{"formula": "Au1 B1 F5", "sg": "P4/n, No. 85", "xc": "r²SCAN", "energy above hull (E_hull) [meV atom⁻¹]": 34, "cohesive energy E_c [eV/atom]": 4.12, "density ρ [g/cm³]": 5.50, "formation enthalpy with spin-orbit coupling [eV/atom]": -2.128}
{"formula": "Cr2 K4 O7", "sg": "C2, No. 5", "xc": "r2SCAN+U", "energy above hull (E_hull) [meV atom⁻¹]": 59, "density ρ [g/cm³]": 2.80}
{"formula": "Ag6BiF12", "sg": "P-1", "xc": "r²SCAN", "energy above hull (E_hull) [meV atom⁻¹]": 30, "cohesive energy E_c [eV/atom]": 3.10, "density ρ [g/cm³]": 6.17, "formation enthalpy with spin-orbit coupling [eV/atom]": -1.492}
{"formula": "PbTe (lead(II) telluride)", "sg": "P6₃/mmc, No. 194", "measured": "PbTe (B1, Fm-3m): formation enthalpy = -73.2 kJ/mol (298 K); PbTe (Fm-3m): cohesive energy = 465 kJ/mol (heats of formation), density = 8.16 g/cm³ (300 K)", "xc": "r2SCAN+rVV10", "energy above hull (E_hull) [meV atom⁻¹]": 110, "cohesive energy E_c [eV/atom]": 3.18, "density ρ [g/cm³]": 8.08, "formation enthalpy with spin-orbit coupling [eV/atom]": -0.299}
{"formula": "Rb4I3Br", "sg": "Cmmm", "xc": "r2SCAN+rVV10", "energy above hull (E_hull) [meV atom⁻¹]": 7, "cohesive energy E_c [eV/atom]": 2.92, "density ρ [g/cm³]": 3.58, "formation enthalpy with spin-orbit coupling [eV/atom]": -1.761}
{"formula": "Ag1 Co1 F3", "sg": "P1̄, No. 2", "xc": "r2SCAN+U", "energy above hull (E_hull) [meV atom⁻¹]": 40, "density ρ [g/cm³]": 5.35}
{"formula": "AuF₂ (gold difluoride)", "sg": "Cmce, No. 64", "xc": "r2SCAN+rVV10", "energy above hull (E_hull) [meV atom⁻¹]": 71, "cohesive energy E_c [eV/atom]": 2.83, "density ρ [g/cm³]": 8.77, "formation enthalpy with spin-orbit coupling [eV/atom]": -0.975}
{"formula": "C₁₆H₁₄N₂O₃", "sg": "P1̄, No. 2", "xc": "r2SCAN+rVV10", "energy above hull (E_hull) [meV atom⁻¹]": 178, "cohesive energy E_c [eV/atom]": 5.18, "density ρ [g/cm³]": 1.35}
{"formula": "K₃CmBr₆", "sg": "P2₁/c, No. 14", "xc": "r2SCAN+rVV10", "energy above hull (E_hull) [meV atom⁻¹]": 31, "cohesive energy E_c [eV/atom]": 3.60, "density ρ [g/cm³]": 3.98, "total magnetization [μB per formula unit]": 7, "formation enthalpy with spin-orbit coupling [eV/atom]": -2.010}
{"formula": "Co2 O5 Sr2", "sg": "Cc, No. 9", "xc": "r²SCAN", "energy above hull (E_hull) [meV atom⁻¹]": 33, "cohesive energy E_c [eV/atom]": 5.13, "density ρ [g/cm³]": 5.17}
{"formula": "Sn1 Sr2 Te3", "sg": "Immm, No. 71", "xc": "r2SCAN+rVV10", "energy above hull (E_hull) [meV atom⁻¹]": 38, "cohesive energy E_c [eV/atom]": 3.89, "density ρ [g/cm³]": 5.27, "formation enthalpy with spin-orbit coupling [eV/atom]": -1.406}
{"formula": "Ga1 Li3 O5 Si1", "sg": "Pna2₁, No. 33", "xc": "r²SCAN", "energy above hull (E_hull) [meV atom⁻¹]": 0.0, "cohesive energy E_c [eV/atom]": 5.18, "density ρ [g/cm³]": 3.26}
{"formula": "K₂WO₄ (dipotassium tungstate)", "sg": "C2/m, No. 12", "measured": "density = 4.208 g/cm³ (monoclinic), formation enthalpy = -2.3417 eV/atom (monoclinic, 298 K)", "xc": "r²SCAN", "energy above hull (E_hull) [meV atom⁻¹]": 0.0, "cohesive energy E_c [eV/atom]": 5.38, "density ρ [g/cm³]": 4.24, "formation enthalpy with spin-orbit coupling [eV/atom]": -2.366}
{"formula": "Ba1 O14 P4 V2", "sg": "P1̄, No. 2", "xc": "r2SCAN+U", "energy above hull (E_hull) [meV atom⁻¹]": 0.0, "density ρ [g/cm³]": 3.41}
{"formula": "Li2PbHgF8", "sg": "C2/m", "xc": "r²SCAN", "energy above hull (E_hull) [meV atom⁻¹]": 58, "cohesive energy E_c [eV/atom]": 3.44, "density ρ [g/cm³]": 6.01, "formation enthalpy with spin-orbit coupling [eV/atom]": -2.294}
{"formula": "CeIn3S6", "sg": "P21/m", "measured": "CeIn3S6 (orthorhombic, Pbam): density = 4.38 g/cm³ (directly measured density)", "xc": "r²SCAN", "energy above hull (E_hull) [meV atom⁻¹]": 28, "cohesive energy E_c [eV/atom]": 4.05, "density ρ [g/cm³]": 5.01}
{"formula": "F9 Nb3 Rb2", "sg": "C2/m, No. 12", "xc": "r²SCAN", "energy above hull (E_hull) [meV atom⁻¹]": 0.0, "cohesive energy E_c [eV/atom]": 5.08, "density ρ [g/cm³]": 4.17}
{"formula": "Br4 Pb1 Yb1", "sg": "P2/m, No. 10", "xc": "r2SCAN+rVV10", "energy above hull (E_hull) [meV atom⁻¹]": 41, "cohesive energy E_c [eV/atom]": 3.48, "density ρ [g/cm³]": 5.82, "formation enthalpy with spin-orbit coupling [eV/atom]": -1.544}
{"formula": "Cl6 Fr2 Gd1 Li1", "sg": "Fm3̄m, No. 225", "xc": "r2SCAN+rVV10", "energy above hull (E_hull) [meV atom⁻¹]": 0.0, "density ρ [g/cm³]": 4.71, "formation enthalpy with spin-orbit coupling [eV/atom]": -2.488}
{"formula": "LuMnInSe3", "sg": "Cmcm", "xc": "r2SCAN+rVV10", "energy above hull (E_hull) [meV atom⁻¹]": 64, "cohesive energy E_c [eV/atom]": 4.36, "density ρ [g/cm³]": 6.30}
{"formula": "CuCrTaO6", "sg": "P42nm", "xc": "r2SCAN+U", "energy above hull (E_hull) [meV atom⁻¹]": 116, "density ρ [g/cm³]": 7.03, "formation enthalpy with spin-orbit coupling [eV/atom]": -2.020}
{"formula": "Cr1 F6 K2 Na1", "sg": "Fm3̄m, No. 225", "xc": "r2SCAN+U", "energy above hull (E_hull) [meV atom⁻¹]": 0.0, "density ρ [g/cm³]": 3.17}
{"formula": "MgMn2Sb4O12", "sg": "P1", "xc": "r2SCAN+U", "energy above hull (E_hull) [meV atom⁻¹]": 130, "density ρ [g/cm³]": 5.41, "formation enthalpy with spin-orbit coupling [eV/atom]": -1.780}
{"formula": "C4H10N2", "sg": "P21/c", "xc": "r2SCAN+rVV10", "energy above hull (E_hull) [meV atom⁻¹]": 122, "cohesive energy E_c [eV/atom]": 4.13, "density ρ [g/cm³]": 1.22}